First-principles data

Cs3RbBr4 (space group Cmmm) was studied in DD-RSH-CAM, where its calculated electronic band gap equals 7.59 eV.

Within HLE17, CaTcF6 (space group R-3) (-1% biaxial strain in the (0001) plane) is found to have a calculated electronic band gap of 0.00 eV.

Within HSE06, AuBrCsRb (space group #160) is found to have a calculated electronic band gap of 3.39 eV.

Within r²SCAN, Co2TaZr (space group #11) is found to have a calculated electronic band gap of 0.00 eV.

MgGaAlSeS2Te (space group P1) was studied in HISS, where its calculated electronic band gap equals 3.42 eV.

GaMnRu (space group #119) was studied in r²SCAN, where its calculated electronic band gap equals 0.00 eV.

Within HSE06, Br3K2Rb (space group #164) is found to have a calculated electronic band gap of 5.61 eV.

Within HSE06, Bi3InO16Ta4 (space group #3) is found to have a calculated electronic band gap of 4.15 eV.